Y2Ir6B (space group Fm-3m, #225) was studied in r2SCAN meta-GGA, where its energy above the convex hull equals 0.0 meV per atom, its cohesive energy equals 7.06 eV/atom, its electronic density of states at the Fermi level N(E_F) equals 0.40 per eV per atom, its band value of the electronic specific heat coefficient equals 8.55 mJ/(mol K²), its mass per unit volume equals 16.15 g/cm3 and its heat of formation with spin-orbit effects included equals -0.679 eV/atom. AuSnNb2S4 (space group P-3m1) was studied in r2SCAN meta-GGA, where its energy above the convex hull equals 25 meV per atom, its cohesive energy equals 4.89 eV/atom, its electronic density of states at the Fermi level N(E_F) equals 0.22 per eV per atom, its band value of the electronic specific heat coefficient equals 4.16 mJ/(mol K²), its mass per unit volume equals 6.54 g/cm3 and its heat of formation with spin-orbit effects included equals -0.965 eV/atom.